Within r2SCAN + spin-orbit coupling, holes in Zn2Si2As3P [C2] is found to have a Seebeck coefficient at 900 K (doping 1e+18 per cm³) of 654 μV/K, a Seebeck coefficient at 900 K (doping 1e+19 per cm³) of 458 μV/K, a Seebeck coefficient at 900 K (doping 1e+20 per cm³) of 273 μV/K and a Seebeck coefficient at 900 K (doping 1e+21 per cm³) of 125 μV/K. Within HSE06 + spin-orbit coupling, conduction electrons in Ba3ZrTi2O9 [P-3m1] is found to have a Seebeck coefficient at 900 K (doping 1e+18 per cm³) of -752 μV/K, a Seebeck coefficient at 900 K (doping 1e+19 per cm³) of -554 μV/K, a Seebeck coefficient at 900 K (doping 1e+20 per cm³) of -357 μV/K and a Seebeck coefficient at 900 K (doping 1e+21 per cm³) of -169 μV/K. Within r2SCAN + spin-orbit coupling, p-type conduction in digallium pentatelluride [I4/m] (remark: The undoped crystal's own electrons and holes change the coefficient by 10 μV/K or more up to 10¹⁸ per cm³ at 900 K, and the second set's often at heavier doping and lower temperature too. Those values hang on the gap, and on giving electrons and holes the same relaxation time. r2SCAN usually makes a gap too narrow. HSE06 gives these bands a gap of 1.44 eV) is found to have a Seebeck coefficient at 900 K (doping 1e+18 per cm³) of 626 μV/K, a Seebeck coefficient at 900 K (doping 1e+19 per cm³) of 523 μV/K, a Seebeck coefficient at 900 K (doping 1e+20 per cm³) of 326 μV/K and a Seebeck coefficient at 900 K (doping 1e+21 per cm³) of 129 μV/K. Within r2SCAN + spin-orbit coupling, conduction electrons in YAg3S3 [R-3] is found to have a Seebeck coefficient at 900 K (doping 1e+18 per cm³) of -635 μV/K, a Seebeck coefficient at 900 K (doping 1e+19 per cm³) of -439 μV/K, a Seebeck coefficient at 900 K (doping 1e+20 per cm³) of -262 μV/K and a Seebeck coefficient at 900 K (doping 1e+21 per cm³) of -129 μV/K. P-type conduction in Na2PtC2 [P-3m1] was studied in r2SCAN + spin-orbit coupling (remark: The undoped crystal's own electrons and holes change the coefficient by 10 μV/K or more up to 10¹⁹ per cm³ at 300 K, up to 10²⁰ at 600 K and up to 10²⁰ at 900 K, and the second set's often at heavier doping and lower temperature too. Those values, of which some even have their sign reversed, hang on the gap, and on giving electrons and holes the same relaxation time. r2SCAN usually makes a gap too narrow. HSE06 gives these bands a gap of 0.62 eV), where its Seebeck coefficient at 900 K (doping 1e+18 per cm³) equals -40 μV/K, its Seebeck coefficient at 900 K (doping 1e+19 per cm³) equals -22 μV/K, its Seebeck coefficient at 900 K (doping 1e+20 per cm³) equals 150 μV/K and its Seebeck coefficient at 900 K (doping 1e+21 per cm³) equals 160 μV/K. Holes in LaCuS2 [P21/c] was studied in HSE06 + spin-orbit coupling, where its Seebeck coefficient at 900 K (doping 1e+18 per cm³) equals 630 μV/K, its Seebeck coefficient at 900 K (doping 1e+19 per cm³) equals 433 μV/K, its Seebeck coefficient at 900 K (doping 1e+20 per cm³) equals 247 μV/K and its Seebeck coefficient at 900 K (doping 1e+21 per cm³) equals 112 μV/K. Within HSE06 + spin-orbit coupling, p-type conduction in strontium stannate [R-3c] is found to have a Seebeck coefficient at 900 K (doping 1e+18 per cm³) of 827 μV/K, a Seebeck coefficient at 900 K (doping 1e+19 per cm³) of 629 μV/K, a Seebeck coefficient at 900 K (doping 1e+20 per cm³) of 431 μV/K and a Seebeck coefficient at 900 K (doping 1e+21 per cm³) of 237 μV/K. Conduction electrons in Hg2Cr2O8·H2O [C2/c] was studied in r2SCAN + spin-orbit coupling, where its Seebeck coefficient at 900 K (doping 1e+18 per cm³) equals -798 μV/K, its Seebeck coefficient at 900 K (doping 1e+19 per cm³) equals -599 μV/K, its Seebeck coefficient at 900 K (doping 1e+20 per cm³) equals -401 μV/K and its Seebeck coefficient at 900 K (doping 1e+21 per cm³) equals -202 μV/K. Within HSE06 + spin-orbit coupling, p-type conduction in aluminium arsenate [I-4] (remark: The holes are so heavy that they may hop rather than move in bands, which the calculation assumes) is found to have a Seebeck coefficient at 900 K (doping 1e+18 per cm³) of 941 μV/K, a Seebeck coefficient at 900 K (doping 1e+19 per cm³) of 743 μV/K, a Seebeck coefficient at 900 K (doping 1e+20 per cm³) of 544 μV/K and a Seebeck coefficient at 900 K (doping 1e+21 per cm³) of 345 μV/K. Within HSE06 + spin-orbit coupling, conduction electrons in MgAl2Te2Se2 [C2] is found to have a Seebeck coefficient at 900 K (doping 1e+18 per cm³) of -515 μV/K, a Seebeck coefficient at 900 K (doping 1e+19 per cm³) of -321 μV/K and a Seebeck coefficient at 900 K (doping 1e+20 per cm³) of -162 μV/K. P-type conduction in SrAgAsO4 [Cmcm] was studied in r2SCAN + spin-orbit coupling, where its Seebeck coefficient at 900 K (doping 1e+18 per cm³) equals 800 μV/K, its Seebeck coefficient at 900 K (doping 1e+19 per cm³) equals 602 μV/K, its Seebeck coefficient at 900 K (doping 1e+20 per cm³) equals 404 μV/K and its Seebeck coefficient at 900 K (doping 1e+21 per cm³) equals 208 μV/K. P-type conduction in silver titanate [C2/c] was studied in r2SCAN + spin-orbit coupling, where its Seebeck coefficient at 900 K (doping 1e+18 per cm³) equals 817 μV/K, its Seebeck coefficient at 900 K (doping 1e+19 per cm³) equals 625 μV/K, its Seebeck coefficient at 900 K (doping 1e+20 per cm³) equals 427 μV/K and its Seebeck coefficient at 900 K (doping 1e+21 per cm³) equals 229 μV/K.